First-principles data

formula & space group & system & method & remark & result \\
\hline
orthorhombic Zn$_2$Ag$_5$Ba (100) surface & #71 & 10.4 Å thick film & r2SCAN & - & E$_{vac}$ − E$_F$ 3.4 eV \\
CaAuAs & P-6m2 & +2.4% uniaxial strain along [1-100] & r2SCAN & - & density of states within about 0.2 eV of the Fermi energy 0.226 states/eV per atom; Fermi-surface average of v$_F$ 4.281 10⁵ m/s; strain energy 3.502 meV atom⁻¹; uniaxial stress σ (positive in tension) 2.019 GPa \\
tetragonal BiGa$_5$Ag & #123 & - & r2SCAN & - & imaginary part of the interband dielectric function at 0.5 eV 125; imaginary part of the interband dielectric function at 0.75 eV 104; imaginary part of the interband dielectric function at 1 eV 70; imaginary part of the interband dielectric function at 1.25 eV 53; imaginary part of the interband dielectric function at 1.5 eV 39; imaginary part of the interband dielectric function at 2 eV 21 \\
monoclinic KO$_2$Cl & #15 & - & HSE06+BSE & - & binding energy of the lowest Q = 0 exciton 3.715 eV; energy of the lowest optically active exciton 3.400 eV \\
MnIr(110) [P4/mmm]/SrTiO$_3$(110) [Pm-3m] interface, coincidence cell 2 & - & - & r2SCAN+rVV10 & this method failed a lab check: work of separation & interfacial work of separation 1.47 J/m2 \\
rhombohedral MoH$_3$F$_3$ & #160 & - & rMS-RPBEl & - & direction-averaged hole mass m$_h$ (harmonic mean) 1.537 m_e \\
Cu2Pd3O5 & Cccm & temperature: 300 & r2SCAN+U & without scattering by spins & maximum directional κ$_L$ at room temperature from the r2SCAN+U phonon Boltzmann transport equation 57.21 W/(m·K); average lattice thermal conductivity of the isotopically pure crystal at room temperature (BTE, r2SCAN+U) 54.10 W/(m·K); lattice thermal conductivity along the a axis at room temperature from the Boltzmann transport equation with r2SCAN+U 40.11 W/(m·K); κ$_{lat}$,b (300 K, BTE, r²SCAN+U) 57.21 W/(m·K); lattice thermal conductivity along the c axis at room temperature (BTE, r2SCAN+U) 55.08 W/(m·K) \\
Ba2Sn8Sb & P-1 & - & r2SCAN & - & partial DOS of Ba 5d states at E$_F$ per eV and Ba atom 0.35; partial DOS of Sn 5s states at E$_F$ per eV and Sn atom 0.072; partial DOS of Sn 5p states at E$_F$ per eV and Sn atom 0.34; partial DOS of Sb 5s states at E$_F$ per eV and Sb atom 0.038; partial DOS of Sb 5p states at E$_F$ per eV and Sb atom 0.44 \\
tetragonal ordered Hf$_{0.25}$Zr$_{0.5}$Ti$_{0.25}$ & #119 & - & r2SCAN & - & saturation magnetisation μ_0M_s 0.072 T; spin polarisation at the Fermi level -9 % \\
orthorhombic ZnIrRuY$_2$ & #44 & - & r2SCAN & - & unscreened free-carrier plasma energy ħω_p 3.87 eV; smallest principal Drude plasma energy ħω_p 3.40 eV; lowest plasmon energy ħω_pl 13.00 eV; localized surface plasmon resonance quality factor −ε$_1$/ε$_2$ at 633 nm 0.01; α$_s$ (opaque sample) 44 %; fraction of daylight transmitted by a 10-nm-thick film 30 % \\
tetragonal AlIn$_4$Mg$_3$Sr$_2$ & #115 & - & r2SCAN & - & magnitude of C$_Q$(Al) 1.10 MHz; highest-frequency Al NQR line 0.329 MHz \\
triclinic C$_{46}$H$_{26}$Br$_6$N$_8$O$_{12}$ & #2 & under 1.5 GPa & rVV10 & - & distance from C to its farthest first-shell neighbor 1.555 Å; volumetric strain -7.857 % \\
orthorhombic ordered CdTe$_{0.75}$Se$_{0.25}$ & #25 & F on the Se site (FSe), in the growth regime where the defect forms most readily & r2SCAN+rVV10 with HSE06 band edges & - & defect formation energy at the valence band maximum (q = +1) 0.32 eV; defect formation energy at the valence band maximum (q = 0) 1.66 eV; defect formation energy at the valence band maximum (q = -1) 2.48 eV \\
monoclinic VNbSe$_5$ & #5 & - & HSE12s & doubtful: the cell and its end members may not have kept one structure & ΔH$_{mix}$ relative to Nb$_2$Se$_5$ (C2/c) and V$_2$Se$_5$ (C2/c) 236.7 meV atom⁻¹ \\
triclinic SnAg$_2$BaSeS$_3$ & #1 & Al on the Sn site (AlSn), in the growth regime where the defect forms most readily & r2SCAN+rVV10 with HSE06 band edges & - & defect formation energy at the valence band maximum (q = 0) 0.26 eV; defect formation energy at the valence band maximum (q = -1) 0.30 eV \\
MnZn6Ga & Amm2 & - & r2SCAN & - & heat of formation 0.0 eV atom⁻¹ \\